Simulation summary

rVV10 predicts that AsBi₇S₁₂ [Pm] has a hole eff. mass (directional harmonic avg.) of 1.848 m_e and a highest Gamma-point phonon wavenumber of the calculated cell of 328.3 1/cm. DFT-r2SCAN predicts that ordered ZnTe₀.₅Se₀.₅ [Cm] has a hole eff. mass (directional harmonic avg.) of 0.389 m_e, an arithmetic mean of the Voigt and Reuss shear moduli of 6.79 GPa, an isotropic Young's modulus in the Voigt–Reuss–Hill (VRH) scheme of 18.61 GPa, a highest Gamma-point phonon wavenumber of the calculated cell of 233.2 1/cm, a mixing enthalpy with respect to I4/m ZnSe and I4/m ZnTe of 21.46 meV/atom and a Poisson's ratio (Voigt–Reuss–Hill average) of 0.371. r2SCAN+D4 predicts that Cs₂Sb₂SeTe₃ [P1] (remark: doubtful) has a hole eff. mass (directional harmonic avg.) of 2.463 m_e. PBEsol+D4+SOC predicts that Ca2SeF2 [I4/mmm] has a hole eff. mass (directional harmonic avg.) of 0.682 m_e. DFT-r2SCAN predicts that fergusonite lutetium orthoniobate has a hole eff. mass (directional harmonic avg.) of 1.834 m_e, an arithmetic mean of the Voigt and Reuss shear moduli of 65.17 GPa, an isotropic Young's modulus in the Voigt–Reuss–Hill (VRH) scheme of 172.5 GPa, a Poisson's ratio (Voigt–Reuss–Hill average) of 0.323 and a longitudinal sound velocity vl (polycrystalline) of 5.676 km/s. DFT-PBEsol predicts that CuNa₂PS₄ [I4̄2m] has a hole eff. mass (directional harmonic avg.) of 1.291 m_e. DFT (LDA) predicts that La2YCu3O6 [C2/m] (-1.5% biaxial strain in the (001) plane) (remark: doubtful) has a hole eff. mass (directional harmonic avg.) of 1.728 m_e. DFT-r2SCAN predicts that gallium orthotantalate [C2/m] (remark: doubtful) has a hole eff. mass (directional harmonic avg.) of 2.639 m_e. DFT-PBEsol predicts that HfO₈Si₂Sn [Cmm2] has a hole eff. mass (directional harmonic avg.) of 1.752 m_e, an arithmetic mean of the Voigt and Reuss shear moduli of 132.8 GPa, an isotropic Young's modulus in the Voigt–Reuss–Hill (VRH) scheme of 335.5 GPa, a Poisson's ratio (Voigt–Reuss–Hill average) of 0.264 and a longitudinal sound velocity vl (polycrystalline) of 7.867 km/s. DFT-r2SCAN gives Cs₃Po₂S₂Ta [Fmm2] (remark: doubtful) a hole eff. mass (directional harmonic avg.) of 1.147 m_e. DFT-HSE06 gives As₃BiCdGe₂Mg [P1] a hole eff. mass (directional harmonic avg.) of 0.091 m_e. DFT-r2SCAN gives KO₆ScTi₂ [C2/c] a hole eff. mass (directional harmonic avg.) of 2.736 m_e. rVV10 gives Br₃ILa₄Pt₄ [Cm] (remark: doubtful) a hole eff. mass (directional harmonic avg.) of 0.784 m_e. WC predicts that LiCu3TiSe4 [P-43m] has a hole eff. mass (directional harmonic avg.) of 0.580 m_e, an arithmetic mean of the Voigt and Reuss shear moduli of 19.46 GPa, an isotropic Young's modulus in the Voigt–Reuss–Hill (VRH) scheme of 51.87 GPa, an elastic stiffness c11 of 85.32 GPa and an elastic stiffness c12 of 34.86 GPa. DFT-r2SCAN gives Cl₂CuLi₄N [Immm] a hole eff. mass (directional harmonic avg.) of 1.068 m_e. TASK gives Cd₂HgSTe₂ [Imm2] a hole eff. mass (directional harmonic avg.) of 0.240 m_e. DFT-r2SCAN predicts that NaLiPbGeS4 [I-4] has a hole eff. mass (directional harmonic avg.) of 0.816 m_e and a highest Gamma-point phonon wavenumber of the calculated cell of 398.3 1/cm. optB88-vdW predicts that BiCs₂I₆In [R3] (+1.5% shear, axes [11̄00] and [0001]) (remark: doubtful: the cells may differ in a second way, such as a distortion that only some of them made, so their differences needn't come from the stated change) has a hole eff. mass (directional harmonic avg.) of 0.072 m_e. r2SCAN+D4 predicts that S₂Sb₂Se [R3̄m] (remark: doubtful) has a hole eff. mass (directional harmonic avg.) of 1.111 m_e. LAK gives BaBiClSr [Cm] a hole eff. mass (directional harmonic avg.) of 0.485 m_e. DFT-PBEsol gives Ba3Zr2SnO9 [P-3m1] (remark: doubtful) a hole eff. mass (directional harmonic avg.) of 1.175 m_e. DFT-PBEsol predicts that CdI₃Na [R3̄] ((0001) plane strained biaxially by +1%) (remark: doubtful) has a hole eff. mass (directional harmonic avg.) of 1.036 m_e. DFT-PBEsol predicts that ScVO4 [Cmcm] (remark: doubtful) has a hole eff. mass (directional harmonic avg.) of 1.920 m_e. DFT (LDA) gives AgCu₂Te₄V [P4̄2m] a hole eff. mass (directional harmonic avg.) of 0.375 m_e, an arithmetic mean of the Voigt and Reuss shear moduli of 17.78 GPa, an isotropic Young's modulus in the Voigt–Reuss–Hill (VRH) scheme of 45.59 GPa, a highest Gamma-point phonon wavenumber of the calculated cell of 286.3 1/cm, a Poisson's ratio (Voigt–Reuss–Hill average) of 0.282 and a longitudinal sound velocity vl (polycrystalline) of 2.982 km/s.